Within r2SCAN meta-GGA, Sc₃RuGa₂AlGe₂ (space group Amm2, no. 38) is found to have a Drude plasma frequency of 2.10 eV, an rms electron group velocity at E_F of 3.53 ×10⁵ m/s, a ρ_0λ product of 40.4 ×10⁻¹⁶ Ω m², a ħω_p,min of 1.77 eV, a largest principal value of ω_p of 2.55 eV and a ρλ along the most favorable axis of 27.8 ×10⁻¹⁶ Ω m².

Sc₆Ru₅Si (space group Cmmm, no. 65) was studied in r2SCAN meta-GGA, where its Drude plasma frequency equals 4.40 eV, its rms electron group velocity at E_F equals 4.97 ×10⁵ m/s, its ρ_0λ product equals 14.2 ×10⁻¹⁶ Ω m², its ħω_p,min equals 3.84 eV, its largest principal value of ω_p equals 5.10 eV and its ρλ along the most favorable axis equals 11.7 ×10⁻¹⁶ Ω m².

Sr₂YGeSe₅ (space group Cmc2₁, no. 36) was studied in r²SCAN+rVV10, where its Drude plasma frequency equals 2.14 eV, its rms electron group velocity at E_F equals 10.0 ×10⁵ m/s, its ρ_0λ product equals 108 ×10⁻¹⁶ Ω m², its ħω_p,min equals 0.08 eV, its largest principal value of ω_p equals 3.71 eV and its ρλ along the most favorable axis equals 36.3 ×10⁻¹⁶ Ω m².

Within r2SCAN meta-GGA, Ni6AlB3 (space group Cmc21) is found to have a Drude plasma frequency of 2.63 eV, an rms electron group velocity at E_F of 2.53 ×10⁵ m/s, a ρ_0λ product of 20.0 ×10⁻¹⁶ Ω m², a ħω_p,min of 2.60 eV, a largest principal value of ω_p of 2.65 eV and a ρλ along the most favorable axis of 19.2 ×10⁻¹⁶ Ω m².

SrMg₂InSi (space group I4mm, no. 107) was studied in r2SCAN meta-GGA, where its Drude plasma frequency equals 4.14 eV, its rms electron group velocity at E_F equals 8.44 ×10⁵ m/s, its ρ_0λ product equals 24.8 ×10⁻¹⁶ Ω m², its ħω_p,min equals 2.54 eV, its largest principal value of ω_p equals 4.74 eV and its ρλ along the most favorable axis equals 19.2 ×10⁻¹⁶ Ω m².

Within r2SCAN meta-GGA, CePdPb (space group P6̄2m, no. 189) is found to have a Drude plasma frequency of 2.16 eV, an rms electron group velocity at E_F of 3.39 ×10⁵ m/s, a ρ_0λ product of 38.1 ×10⁻¹⁶ Ω m², a ħω_p,min of 1.81 eV, a largest principal value of ω_p of 2.73 eV and a ρλ along the most favorable axis of 22.9 ×10⁻¹⁶ Ω m².

YNi₂Sn₂ (space group P4/nmm, no. 129) was studied in r2SCAN meta-GGA, where its Drude plasma frequency equals 4.77 eV, its rms electron group velocity at E_F equals 5.70 ×10⁵ m/s, its ρ_0λ product equals 12.8 ×10⁻¹⁶ Ω m², its ħω_p,min equals 4.38 eV, its largest principal value of ω_p equals 4.95 eV and its ρλ along the most favorable axis equals 11.5 ×10⁻¹⁶ Ω m².

Within r2SCAN meta-GGA, Nb₃MnFe₈ (space group R3m, no. 160) is found to have a Drude plasma frequency of 2.80 eV, an rms electron group velocity at E_F of 2.35 ×10⁵ m/s, a ρ_0λ product of 16.3 ×10⁻¹⁶ Ω m², a ħω_p,min of 2.61 eV, a largest principal value of ω_p of 2.89 eV and a ρλ along the most favorable axis of 15.0 ×10⁻¹⁶ Ω m².